{"compound": "IrRh2Mg3Y3", "space_group": "P-62m", "method": "r2SCAN meta-GGA", "bare conduction-electron plasma energy E_p [eV]": 3.24, "lowest-energy plasmon [eV]": 11.84, "quasi-static Q_LSPR (−ε_1/ε_2) at 633 nm": 0.19, "solar absorptivity of the opaque material [%]": 39, "T_lum (film thickness 10 nm) [%]": 22, "hyperbolic bandwidth [eV]": 0.00}
{"compound": "AlAu3Y2", "space_group": "Fmmm", "method": "r2SCAN meta-GGA", "bare conduction-electron plasma energy E_p [eV]": 4.58, "lowest principal unscreened plasma frequency [eV]": 4.36, "lowest-energy plasmon [eV]": 12.55, "quasi-static Q_LSPR (−ε_1/ε_2) at 633 nm": 0.53, "solar absorptivity of the opaque material [%]": 37, "T_lum (film thickness 10 nm) [%]": 40}
{"compound": "Cu4Ni3Y2", "space_group": "Fmmm", "method": "r2SCAN meta-GGA", "bare conduction-electron plasma energy E_p [eV]": 3.51, "lowest principal unscreened plasma frequency [eV]": 3.05, "lowest-energy plasmon [eV]": 11.19, "quasi-static Q_LSPR (−ε_1/ε_2) at 633 nm": 0.40, "solar absorptivity of the opaque material [%]": 38, "T_lum (film thickness 10 nm) [%]": 31}
{"compound": "Ni2Si", "space_group": "P-62m", "lab value": "Ni2Si (Pnma): plasma energy 2.4 eV (optical)", "method": "r2SCAN meta-GGA", "bare conduction-electron plasma energy E_p [eV]": 4.06, "lowest principal unscreened plasma frequency [eV]": 3.64, "quasi-static Q_LSPR (−ε_1/ε_2) at 633 nm": 0.14, "solar absorptivity of the opaque material [%]": 44, "T_lum (film thickness 10 nm) [%]": 28, "absorptive part ε_2 of the interband dielectric function averaged from 800 to 2500 nm": 33}